{"formula": "rubidium hexafluoroantimonate", "sg": "R-3, No. 148", "xc": "GGA-PBEsol", "volume of the conventional unit cell (hexagonal axes) [Å³]": 569.3, "number of atoms in the cell": 24, "volume per atom [Å³]": 23.72}
{"formula": "YCuSnS3", "sg": "P2_1/m, No. 11", "xc": "GGA-PBEsol", "unit cell volume [Å³]": 248.4, "number of formula units Z": 2}
{"formula": "SrCa2Fe6O12", "sg": "P-6, No. 174", "xc": "PBE+U", "cell volume (21 atoms) [Å³]": 236.5}
{"formula": "silica", "sg": "P6_322, No. 182", "xc": "Tersoff (force field)", "conventional cell volume (Z = 4) [Å³]": 198.1}
{"formula": "Cs2Al2SO3", "sg": "R-3m, No. 166", "xc": "SevenNet-0 (machine-learned potential)", "volume of the conventional unit cell (hexagonal axes) [Å³]": 503.8, "number of atoms in the cell": 24}
{"formula": "NbSBr", "sg": "I-4m2, No. 119", "xc": "r²SCAN", "unit cell volume (Z = 8) [Å³]": 551.3}
{"formula": "Ruddlesden-Popper barium orthostannate", "xc": "PET-MAD-S 1.6 (machine-learned potential)", "conventional cell volume [Å³]": 230.2, "number of atoms in the cell": 14, "volume per atom [Å³]": 16.44}
{"formula": "Pb3MgSe4", "sg": "I4/mmm, No. 139", "xc": "r²SCAN", "unit cell volume (Z = 2) [Å³]": 440.5}
{"formula": "gallium phosphide", "xc": "GGA-PBE", "conventional cell volume [Å³]": 166.7, "number of formula units Z": 4}
{"formula": "Hf4CuAu3", "sg": "Pmm2, No. 25", "xc": "r²SCAN", "cell volume [Å³]": 149.7, "number of formula units Z": 1}
{"formula": "Ge2SbAsSe2", "sg": "P3m1", "xc": "r2SCAN+rVV10", "unit cell volume (6 atoms) [Å³]": 145.7, "volume per atom [Å³]": 24.29}
{"formula": "V2WPN", "sg": "Cmcm, No. 63", "xc": "r²SCAN", "conventional cell volume [Å³]": 231.6, "number of formula units Z": 4, "volume per atom [Å³]": 11.58}
{"formula": "lithium aluminum disulfide", "sg": "R-3m, No. 166", "xc": "B1WC", "volume of the unit cell (hexagonal axes) [Å³]": 228.5, "number of atoms in the cell": 12}
{"formula": "Ru3CoCu6Al2", "sg": "Cm", "xc": "HSE", "remark": "doubtful", "conventional cell volume [Å³]": 304.4, "number of formula units Z": 2}
{"formula": "CoNi2Cd", "sg": "P4/mmm, No. 123", "xc": "PET-OMat-S (machine-learned potential)", "cell volume [Å³]": 52.18, "number of formula units Z": 1}
{"formula": "Ni3FeS4", "sg": "I-42m, No. 121", "xc": "MACE-MPA-0 (machine-learned potential)", "cell volume V [Å³]": 256.2, "number of atoms in the cell": 16}
{"formula": "HfTiAsP", "sg": "P-3m1, No. 164", "xc": "r²SCAN", "unit cell volume (8 atoms) [Å³]": 140.1}
{"formula": "La3Ni", "sg": "Pnma, No. 62", "xc": "r2SCAN+rVV10", "unit-cell volume (Z = 4) [Å³]": 470.9}
{"formula": "CuAl7", "sg": "Pmmm, No. 47", "xc": "HSE", "cell volume (8 atoms) [Å³]": 125.6}
{"formula": "Li4BeP2", "sg": "P-4m2", "xc": "LAK", "unit cell volume (7 atoms) [Å³]": 89.04, "volume per atom [Å³]": 12.72}
{"formula": "COTe", "sg": "R3m, No. 160", "xc": "LDA", "cell volume V (hexagonal axes, Z = 3) [Å³]": 210.7}
{"formula": "titanium aluminide", "sg": "Amm2, No. 38", "xc": "EAM (force field)", "remark": "doubtful: it relaxed to a cell whose proportions differ from the given one's by over 8%", "unit cell volume (Z = 6) [Å³]": 203.8}
{"formula": "CaSbO3", "sg": "R-3, No. 148", "xc": "rev-vdW-DF2", "volume of the conventional unit cell (hexagonal axes) [Å³]": 427.5, "number of atoms in the cell": 30, "volume per atom [Å³]": 14.25}
{"formula": "Y2Sc5InN8", "sg": "Cmmm, No. 65", "xc": "GGA-PBEsol", "unit cell volume [Å³]": 389.8, "number of atoms in the cell": 32, "volume per atom [Å³]": 12.18}
{"formula": "SrZn2P2", "sg": "P-3m1", "xc": "PBE+rVV10L", "unit-cell volume (Z = 1) [Å³]": 102.9, "volume per atom [Å³]": 20.57}
{"formula": "Ca2LaIrO6", "sg": "P2_1/c, No. 14", "xc": "r²SCAN", "unit cell volume (20 atoms) [Å³]": 274.0}
{"formula": "Hg5ZnSe2Te4", "sg": "P3m1, No. 156", "xc": "PET-OMAD-S (machine-learned potential)", "volume of the unit cell [Å³]": 378.9, "number of formula units Z": 1}
{"formula": "Ta3WCo12", "sg": "Im-3m", "xc": "r²SCAN", "unit cell volume (Z = 2) [Å³]": 374.4, "volume per atom [Å³]": 11.70}
{"formula": "InGa4S5", "sg": "Pnnm, No. 58", "xc": "r2SCAN+rVV10", "conventional cell volume [Å³]": 895.2, "number of formula units Z": 4}
{"formula": "CaCu5-type YCu5", "xc": "r²SCAN", "unit cell volume (Z = 1) [Å³]": 87.12}
{"formula": "BaSrAuAs", "sg": "F-43m", "xc": "TM", "volume of the conventional unit cell (16 atoms) [Å³]": 462.3}
{"formula": "Ba2UCuS6", "sg": "Fm-3m", "xc": "SevenNet-l3i5 (machine-learned potential)", "unit cell volume [Å³]": 986.8, "number of formula units Z": 4}